[revM11] GeMgO4Sn2 (space group I4mm): computed band gap = 6.7 eV